compound, symmetry, system, functional, result
CsLi2BS3, Pnma, -, r2SCAN shifted to the HSE06 gap, "direct-transition absorption onset at α = 1 × 10⁴ cm⁻¹ 4.36 eV; computed offset of the absorption onset above the band gap 0.22 eV; direct-transition absorption onset at α = 10 × 10⁴ cm⁻¹ 4.64 eV; 589 nm absorption coefficient due to k-conserving transitions 0.00 per μm; ideal solar cell efficiency η (thickness L = 0.5 μm, direct absorption) 0.0 %"
tetragonal V2Ni9Cu, "P4/mmm, tetragonal", -, r2SCAN + spin-orbit coupling, MAE/V -0.064 MJ/m³; magnetic anisotropy energy (MAE) -0.052 meV per magnetic atom
tetragonal NiPt9Cu2, "P4/mmm, tetragonal", -, r²SCAN, electric field gradient V_zz at Ni 5.89 ×10²¹ V/m²; η_Q(Ni) 0.00; modulus of the nickel nuclear quadrupole coupling e²Qq/h 23.1 MHz; highest nuclear quadrupole resonance frequency of nickel 11.5 MHz
rhombohedral Mg2GaAl3O8, "R3m, rhombohedral", "neutral missing Mg atom (6-fold site), 56-atom host supercell, chemical potentials taken from the elemental phases", PBEsol, ΔE_f 8.86 eV
monoclinic Ca2Zr3O8, "C2/m, monoclinic", -, HSE06, computed E_gap 5.46 eV
Bi2OS2, Cmc21, -, HSE06 + spin-orbit coupling, "intrinsic charge-carrier density (n_i, 900 K) 2e+16 cm⁻³"
hexagonal BaNi2Ga9, "P6/mmm, hexagonal", -, r²SCAN, real part of the relative permittivity at 633 nm -12; imaginary relative permittivity (2nk) at 633 nm 33
monoclinic MnAu6Zn2, "C2/m, monoclinic", -, r²SCAN, size of the spin moment per manganese atom with spin-orbit interaction included 4.13 Bohr magnetons
trigonal Y2ScN3, "P-3m1, trigonal", -, r²SCAN, formation energy from the elements -2.00 eV per atom
monoclinic Ba5SrTe6, "C2/m, monoclinic", -, r2SCAN+rVV10 and r2SCAN, hole Fröhlich coupling constant 2.03; binding energy E_pol of a hole polaron 37 meV; polaronic hole mass 0.95 mₑ; mean polar LO phonon energy 18 meV
rhombohedral AgHf4S8, "R-3m, rhombohedral", -, r²SCAN, real part of the relative permittivity at 633 nm 8.3; imaginary relative permittivity (2nk) at 633 nm 0.30
NbFeSn, F-43m, -, r²SCAN, volume scaling exponent of the magnetic moment 2.93; K 130 GPa
pyrargyrite Ag3SbS3, R3c, -, r2SCAN+rVV10, distance between the nearest silver and sulfur atoms 2.44 Å; distance between the nearest antimony and sulfur atoms 2.48 Å
orthorhombic Ba5Mg2Sb5F, "Cmcm, orthorhombic", -, r2SCAN+rVV10, band-gap shift per unit pressure -26.5 meV/GPa; computed ∂E_g/∂(ln V) 0.97 eV; computed hydrostatic deformation potential of the lowest direct gap (dE/d ln V) 0.84 eV; K 36.5 GPa
orthorhombic Sr2CuGeSi2, "Fmmm, orthorhombic", -, r²SCAN, absorption cross section per unit volume of a small sphere in water from 400 to 700 nm 11 μm²/μm³; absorption cross section per unit volume of a small sphere in water from 700 to 1350 nm 5.4 μm²/μm³
MgFeScO4, Imma, -, r2SCAN + spin-orbit coupling, MAE/V 0.16 MJ/m³; magnetic anisotropy energy (MAE) 0.080 meV per magnetic atom